Compound, Space group, Theory, Remark, Energy relative to the composition-weighted average of AgGaSe₂ and NaGaSe₂ in their I4̄2d forms [meV atom⁻¹]
AgGa₂NaSe₄, I4̄, r2SCANh, doubtful: the cell and its end members may not have kept one structure, 12.89